RbReF6 (Fm-3m) / DFT-PBEsol / volume of the conventional unit cell: 815.5 Å³ / number of formula units Z: 4
CdSiP2 chalcopyrite / DFT-PBEsol / volume of the conventional unit cell (16 atoms): 334.5 Å³
tetragonal barium magnesium germanide (BaMg4Ge3) (P4/mmm, no. 123) / DFT (LDA) / volume of the conventional unit cell (8 atoms): 178.9 Å³
monoclinic Cu-In compound Cu2In (C2/c, no. 15) / DFT-r2SCAN / volume of the conventional unit cell (12 atoms): 177.4 Å³ / volume per atom: 14.78 Å³
tetragonal Ti-Fe-Ru-Sn compound TiFeRu4Sn2 (I41/amd, no. 141) / r2SCAN+rVV10 / volume of the conventional unit cell (Z = 4): 476.5 Å³
triclinic lead hafnium titanium selenide (Pb2HfTiSe6) (P-1, no. 2) / DFT-r2SCAN / volume of the conventional unit cell: 274.7 Å³ / number of formula units Z: 1
trigonal magnesium cadmium zinc telluride (MgCdZnTe3) (P3m1, no. 156) / DFT-PBE / volume of the conventional unit cell (Z = 1): 200.2 Å³ / volume per atom: 33.37 Å³
monoclinic SnCa4GeP4 (Cm, no. 8) / HSEsol / volume of the conventional unit cell: 457.1 Å³ / number of formula units Z: 2
monoclinic Al16LiTe8S16 (Cm, no. 8) / DFT-r2SCAN / volume of the conventional unit cell (82 atoms): 2081 Å³ / volume per atom: 25.38 Å³
tetragonal strontium zinc palladium germanide (SrZnPdGe2) (I-4m2, no. 119) / DFT-HSE06 / volume of the conventional unit cell (10 atoms): 198.9 Å³ / volume per atom: 19.89 Å³
orthorhombic hafnium tungsten nitride (Hf2WN3) (Immm, no. 71) / PET-OMat-S (machine-learned potential) / volume of the conventional unit cell (12 atoms): 134.3 Å³
triclinic C18H11IN2O (P-1, no. 2) / r2SCAN+rVV10 / volume of the conventional unit cell (66 atoms): 684.4 Å³
CoSe2 (Fd-3m) / PET-OMat-S (machine-learned potential) / volume of the conventional unit cell (48 atoms): 934.9 Å³ / volume per atom: 19.48 Å³
orthorhombic neodymium nickel arsenide (NdNi2As2) (Pnma, no. 62) / DFT-PBEsol / volume of the conventional unit cell (Z = 4): 336.2 Å³
Ir6Pt (C2/m) / GFN1-xTB (tight binding) / volume of the conventional unit cell: 219.4 Å³ / number of atoms in the cell: 14
rhombohedral lithium silver antimonide (LiAg4Sb2) (R-3m, no. 166) / PET-MAD-S 1.6 (machine-learned potential) / volume of the conventional unit cell (hexagonal axes): 427.7 Å³ / number of formula units Z: 3